Computed values

Task: estimate the r²SCAN result for an ultrathin sheet of Sn<sub>3</sub>GeTeS<sub>3</sub>Se<sub>4</sub>.
Answer: ionization energy 6.1 eV

Task: estimate the r2SCAN+rVV10, from the optical spectrum result for Li7F (R-3m) (wavelength: 633, thickness: 10).
Answer: intraband plasma frequency 5.44 eV

Task: estimate the r2SCAN+rVV10 result for CsYHgSe3 (Cmcm).
Answer: frequency of the lowest-lying optical mode 34 cm⁻¹, maximum zone-center phonon frequency with LO-TO splitting 216 cm⁻¹, total hyperbolic bandwidth 96 cm⁻¹ and wavenumber of the lowest infrared-active vibration 44 cm⁻¹

Task: estimate the PBE+D3(BJ) result for an ultrathin sheet of 3R-MoSe<sub>2</sub> (number of layers: 1).
Answer: energy of cleavage 0.5 J/m²